Simulation summary

rhombohedral CaBi2ZrO6 in R-3 by r²SCAN => unit cell volume (hexagonal axes, 30 atoms) 459.5 Å³
monoclinic CoPdSb4 in P2/m by r²SCAN => unit cell volume 131.9 Å³, number of formula units Z 1
Ca5LaCu16Al7 in I4mm by BEEF-vdW => unit cell volume 997.0 Å³, number of atoms in the cell 58
hexagonal In2Te3 in P61 by PBEsol => unit cell volume (30 atoms) 1058 Å³
tetragonal LaZnGe in P4/nmm by HISS => unit cell volume (Z = 2) 145.9 Å³, volume per atom 24.32 Å³
tetragonal ScCu2 in I4/mmm by MACE-MPA-0 (a learned potential that was trained on PBE), at its own relaxed structure and not DFT's => unit cell volume 91.26 Å³, number of atoms in the cell 6
trigonal Ac2S2Te in P-3m1 by r²SCAN => unit cell volume 168.0 Å³, number of atoms in the cell 5
rhombohedral Mg3Cu3Ge in R-3m by optB86b-vdW => unit cell volume (hexagonal axes) 351.1 Å³, number of atoms in the cell 21
monoclinic Cu2HfP2 in C2/m by PBEsol => unit cell volume (10 atoms) 148.4 Å³, volume per atom 14.84 Å³
rhombohedral Mg4VO5 in R-3m by r2SCAN+U => unit cell volume (hexagonal axes, Z = 12) 1135 Å³, volume per atom 9.460 Å³
trigonal Ga2AlAs3 in P-3m1 by WC => unit cell volume (6 atoms) 112.3 Å³, volume per atom 18.71 Å³
orthorhombic Zr3S in Cmcm by r²SCAN => unit cell volume (16 atoms) 313.0 Å³
monoclinic AsSI in P21/m by PBEsol+D3 => unit cell volume 166.3 Å³, number of formula units Z 2
orthorhombic Y4PdPt in Pmc21 by r²SCAN => unit cell volume 304.2 Å³, number of atoms in the cell 12
trigonal SrAl2Ge2 in P-3m1 by PW91 => unit cell volume (5 atoms) 117.5 Å³
TiTaN2 in P4/mmm by PBE => unit cell volume (4 atoms) 41.11 Å³
orthorhombic CuTaO3 in Cmcm by PW91 (remark: doubtful: it relaxed to a cell whose proportions differ from the given one's by over 8%) => unit cell volume (Z = 4) 311.0 Å³, volume per atom 15.55 Å³
orthorhombic NiPtCuAl3 in Pmm2 by BEEF-vdW => unit cell volume 99.20 Å³, number of atoms in the cell 6
hexagonal ScNbSe2 in P63/mmc by r²SCAN => unit cell volume (Z = 2) 150.0 Å³
orthorhombic YCu in Cmcm by HSE06 => unit cell volume (Z = 4) 176.3 Å³
trigonal TiSn3SSe7 in P3m1 by rVV10 => unit cell volume 307.1 Å³, number of atoms in the cell 12, volume per atom 25.59 Å³
rhombohedral V6SiN7 in R-3m by r²SCAN => unit cell volume (hexagonal axes) 353.2 Å³, number of formula units Z 3, volume per atom 8.410 Å³
triclinic MnFe4Ga in P-1 by r²SCAN => unit cell volume (12 atoms) 150.1 Å³
monoclinic Mo2SbS2 in P21/m by MACE-MPA-0 (machine-learned potential) => unit cell volume (10 atoms) 192.5 Å³